optB86b-vdW run on (001)-oriented NiBiSe surface (P2_13), 9.2 Å slab finished: density of states within about 0.2 eV of the Fermi level = 0.538 states/eV per atom
HSE06 hybrid DFT run on Al2B2P3As (P3m1) finished: lowest optical phonon at the zone centre (negative if imaginary) = 67.39 cm⁻¹
r2SCAN+rVV10 run on CsLaS2 (R-3m) finished: field gradient Vzz (Cs) = -13.5 ×10²¹ V/m², field gradient's asymmetry (Cs) = 0.00, quadrupole coupling size (Cs) = 1.12 MHz, highest NQR line (Cs) = 0.241 MHz, field gradient Vzz (La) = 6.60 ×10²¹ V/m², field gradient's asymmetry (La) = 0.00
r2SCAN+D3(BJ) run on ZnCdAlGa3O8 (P-1) (remark: doubtful) finished: hole mass (harmonic mean over directions) = 1.938 m_e
rev-vdW-DF2 run on CASN (Cc) finished: lattice constant a = 9.882 Å, lattice constant b = 5.668 Å, lattice constant c = 5.053 Å, cell angle β = 90.15 degrees
r2SCAN meta-GGA run on Hf3RhZn2 (P4/mmm) finished: resistivity times mean free path along worst axis = 29.1 ×10⁻¹⁶ Ω m²
r2SCAN+rVV10 run on (110)-oriented PbYb2S4 surface (Pnma), terminated by half a layer of S over YbS, YbS, Pb2S2, YbS, YbS and 2 S finished: outer atoms move out from slab middle (S) = -0.27 Å
r2SCAN meta-GGA run on K2MgRuH6 (P-3m1) finished: electron density of states mass = 2.2 m_e, effective density of conduction states at 300 K = 8.2e+19 per cm³, distance to the next conduction band = 0.41 eV, hole mass = 32 m_e, hole density of states mass = 41 m_e, effective density of valence states at 300 K = 6.5e+21 per cm³
r2SCAN meta-GGA run on Cu2BeSiSe4 (I-42m) finished: elastic constant (C11) = 107 GPa, elastic constant (C12) = 60.3 GPa, elastic constant (C13) = 60.0 GPa, elastic constant (C33) = 112 GPa, elastic constant (C44) = 47.7 GPa, elastic constant (C66) = 48.9 GPa
r2SCAN+U run on Rb2UI2Br4 (C2/m) finished: mean Bader charge (Rb) = 0.88 e, mean Bader charge (U) = 2.18 e, mean Bader charge (I) = -0.64 e, mean Bader charge (Br) = -0.66 e
r2SCAN meta-GGA run on NiGaSn (F-43m) finished: states at Fermi level with spin-orbit coupling = 0.32 per eV per atom
DFT-LDA run on Co2Cu2Ag3Al (P4mm) (remark: doubtful) finished: spin polarisation near the Fermi level = -37.17 %
r2SCAN+U+rVV10 run on chalconatronite (Na2Cu(CO3)2·3H2O) finished: magnetisation = 0.060 T
SOGGA run on ZrPtAg2 (Cmcm) finished: density of states within about 0.2 eV of the Fermi level = 0.556 states/eV per atom
r2SCAN+rVV10 run on Rb2CdPH (P2_1/m) finished: electron density of states mass = 0.63 m_e, effective density of conduction states at 300 K = 1.2e+19 per cm³, distance to the next conduction band = 0.38 eV, hole mass = 2.4 m_e, hole density of states mass = 6.6 m_e, effective density of valence states at 300 K = 4.3e+20 per cm³
r2SCAN with HSE06 band edges run on ZnSb2O6 (P42/mnm), Li on Zn's site (remark: further charges may be stable) finished: zero phonon line (electron capture at charge 0) = 2.19 eV, relaxation energy (electron capture at charge 0) = 0.88 eV, mean phonon energy (electron capture at charge 0) = 63 meV, lower bound on the Huang Rhys factor (electron capture at charge 0) = 14.0, classical barrier to nonradiative capture (electron capture at charge 0) = 0.48 eV, emission peak if radiative (electron capture at charge 0) = 1.31 eV
r2SCAN meta-GGA run on PbSnSeTe (Pmm2), under biaxial strain of +1.2% in the (001) plane finished: energy relative to the unstrained cell = 2.285 meV/atom, mean in-plane stress, positive in tension = 0.998 GPa
r2SCAN meta-GGA run on Li2BeGeS4 (I-4) finished: energy above hull = 0.0 meV/atom, cohesive energy = 3.92 eV/atom, density = 2.53 g/cm³
PBEsol+DMFT run on L12-ordered Fe3Pt finished: largest lasting moment of a d shell in the paramagnet = 2.281 μB, largest instantaneous moment of a d shell = 2.646 μB
r2SCAN+rVV10 run on Sr3AuN (Pm-3m) finished: mean Bader charge (Sr) = 1.31 e, mean Bader charge (Au) = -1.91 e, mean Bader charge (N) = -2.03 e
r2SCAN+rVV10 run on C11H12Cl2N2OS2 (P-1) finished: energy above hull = 317 meV/atom, cohesive energy = 4.56 eV/atom, density = 1.60 g/cm³
r2SCAN+rVV10 run on ZnRh2Te4 (Fd-3m) finished: rms displacement along one axis at 298 K (Zn) = 0.104 Å, rms displacement along one axis at 298 K (Rh) = 0.075 Å, rms displacement along one axis at 298 K (Te) = 0.081 Å
r2SCAN meta-GGA run on CaY2Si2 (P4/mbm) finished: field gradient Vzz (Si) = 2.91 ×10²¹ V/m², field gradient's asymmetry (Si) = 0.23
DFT (PBEsol) run on Sr2HfZrO6 (P4/m) finished: longitudinal speed of sound in a polycrystal = 6.665 km/s, transverse speed of sound in a polycrystal = 3.887 km/s, elastic Debye temperature = 537.4 K